- InAuPd₄ (#12): DFT-r2SCAN (remark: metallic, and in good metals electrons carry most of the heat) bulk over shear modulus 3.70, longitudinal sound speed 4.19 km/s, transverse sound speed 1.87 km/s, mean sound speed 2.10 km/s, Debye temperature 249 K, minimum lattice thermal conductivity 0.69 W/(m K)
- AlMgAg₂Te₄ (#82): r²SCAN+rVV10 interband ε2 (3 eV) 2.3, interband ε2 (5 eV) 9.7
- Ti₄Sr₄O₁₁ (#25): r²SCAN+U magnetisation 0.094 T, spin polarisation at Fermi level 84 %
- Cd₂SbCl (#122): r²SCAN+rVV10 distance to the next valence band 0.14 eV
- GaAgCa₂F₈ (#65): DFT-r2SCAN (remark: without LO-TO splitting) top optical phonon 559 cm-1
- NiYAs (#194): DFT-r2SCAN lowest optical phonon at the zone centre (negative if imaginary) 79.76 cm⁻¹
- WBaF₆ (#12): r²SCAN+U nearest neighbours (W–F) 1.94 Å, nearest neighbours (Ba–F) 2.74 Å
- CsLiPu2F8 (P2/m): DFT-HSE06 computed least direct gap 3.59 eV
- tetragonal BaTiO₃(100) covered by trigonal Ag₂F(10-10): r²SCAN+rVV10 (remark: this method failed a lab check: work of separation) work of separation 1.42 J/m²
- W₄TaS₈Se₂ (#8), 2D form, 1 layer: HISS work function 6.00 eV
- ZnNb₃ (#221), on the lattice of Zr3Zn: DFT-r2SCAN computed band gap 0.00 eV
- Hf₀.₄₉Ti₀.₂₃Zr₀.₁₆Sc₀.₁₂O₁.₉₄ glass: r²SCAN+rVV10 (remark: a learned potential made the glass; this method failed its lab check; its conductivities tend to be low) Allen-Feldman thermal conductivity at 300 K 0.896 W/(m K), thermal diffusivity at 300 K 0.350 mm²/s
- zircon (ZrSiO₄), O-site F neighboring a vacancy on the Si sublattice: DFT-HSE06 (remark: F_O–v_Si can rearrange into a lower defect; v_Si can rearrange into a lower defect) binding energy (positive if they attract) (F_O(+1) + v_Si(-4) → F_O–v_Si(-3)) 3.27 eV
- PtZn3 (Pmmn): DFT-r2SCAN absorption of a small sphere in water (400 to 700 nm) 22 μm²/μm³, absorption of a small sphere in water (700 to 1350 nm) 3.0 μm²/μm³
- AlPd₄Ca₂Ge₃ (#115), Al-site Pb, 1 in 4: DFT-PBEsol density of states within about 0.4 eV of the Fermi level 0.511 states/eV per atom
- Pd₅NiSi₃ (#119), -0.5% uniaxial strain along [100]: r²SCAN+rVV10 density of states within about 0.2 eV of the Fermi level 0.457 states/eV per atom, energy relative to the unstrained cell 0.228 meV/atom, uniaxial stress, positive in tension -0.825 GPa
- Sn₂Ni₂Mg₃ (#166): DFT-r2SCAN unscreened plasma energy of free electrons 5.32 eV, least unscreened plasma energy over polarisations 4.75 eV, lowest plasmon 13.94 eV, sunlight absorbed by an opaque piece 42 %, daylight through a 10 nm film 21 %, width of hyperbolic range 0.00 eV
- KZn4(BO3)3 (P2/c): DFT-PBE lattice constant a 7.035 Å, lattice constant b 5.048 Å, lattice constant c 12.789 Å, cell angle β 94.12 degrees
- Nb₂YBa₃O₉ (#164), neutral vacancy on the Nb sublattice, 30-atom cell: DFT-r2SCAN mean outward shift of the defect site's first shell of neighbours 0.158 Å, largest shift of a host atom 0.336 Å
- GeV4Te8 (F-43m): r²SCAN+rVV10 states at the Fermi level per eV per atom of its element (Ge 4s) 0.17, states at the Fermi level per eV per atom of its element (Ge 4p) 0.41, states at the Fermi level per eV per atom of its element (V 3d) 2.63, states at the Fermi level per eV per atom of its element (Te 5s) 0.030, states at the Fermi level per eV per atom of its element (Te 5p) 0.25
- TaAlCa₂O₆ (#87): DFT-r2SCAN electron mass (in the ab plane) 1.6 m_e, electron mass (along c) 1.0 m_e
- Ga₄Ti₃ (#71), +2% uniaxial strain along [100], other dimensions held: DFT-r2SCAN mean distance to the nearest neighbour 2.561 Å, shortest distance from Ga to its first shell of neighbours 2.407 Å, longest distance from Ga to its first shell of neighbours 3.132 Å
- AgMnI₃O₉ (#2): DFT-HSE06 computed band gap 3.38 eV
- NaBaNbS4 (P21/c): r²SCAN+rVV10 energy of formation -1.62 eV/atom